First-principles data

With SevenNet-l3i5+D3(BJ) (machine-learned potential), we obtain for tetragonal As₄BeGe₂Zn (space group I4̄) a lowest optical phonon at the zone centre (negative if imaginary) of 70.46 cm⁻¹. With DFT (r2SCAN), we obtain for orthorhombic BCoCr (space group Fmmm) a magnetisation of 0.43 T and a spin polarisation at Fermi level of 29 %. Calculations on orthorhombic As₂BaCaMg (space group Cmc2₁) with r²SCAN and r²SCAN+rVV10 (remark: signs depend on the cell's orientation) yield an electrons' part of the Pockels coefficient (r33) of 2.05 pm/V, an electrons' part of the Pockels coefficient (r23) of -0.16 pm/V, an electrons' part of the Pockels coefficient (r42) of -0.17 pm/V, an electrons' part of the Pockels coefficient (r13) of 0.49 pm/V and an electrons' part of the Pockels coefficient (r51) of 0.49 pm/V. With DFT (r2SCAN), we obtain for hexagonal AuGaMn₄N₂ (space group P6̄m2) a formation energy of -0.4 eV per atom. With r²SCAN+SOC, we obtain for electrons in InSe3 (space group P1) (remark: The undoped crystal's own electrons and holes change the coefficient by 10 μV/K or more up to 10¹⁸ per cm³ at 900 K, and the second set's often at heavier doping and lower temperature too. Those values hang on the gap, and on giving electrons and holes the same relaxation time. r2SCAN usually makes a gap too narrow. HSE06 gives these bands a gap of 1.38 eV) a highest power factor over relaxation time (with a coefficient of at least 100 microvolt per K, 300 K) of 5.7 ×10¹⁰ W/(m K² s). With DFT (r2SCAN), we obtain for C15 Fe₂Yb a permittivity at 633 nm (ε1) of -1.1 and a permittivity at 633 nm (ε2) of 21. With DFT (LDA), we obtain for monoclinic NbS₆Sn₂ (space group C2/m) (+3% uniaxial strain along [001], other dimensions held) a density of states within about 0.2 eV of the Fermi level of 0.219 states/eV per atom. Calculations on monoclinic C₃PSc₆ (space group P2₁/m) with DFT (r2SCAN) yield a mean Bader charge (Sc) of 1.54 e, a mean Bader charge (C) of -2.39 e and a mean Bader charge (P) of -2.06 e.